LAK run on Hg2ZnSb2 (P3m1, trigonal), +1% biaxial strain parallel to (0001), zero out-of-plane strain finished: DOS within ~0.2 eV of E_F = 0.405 states/eV per atom
HSE06 run on caesium metaperiodate (Pnma, orthorhombic) finished: theoretical smallest direct gap = 4.65 eV, bandgap calculated with spin–orbit coupling (SOC) = 4.66 eV, theoretical E_g^dir (with SOC) = 4.66 eV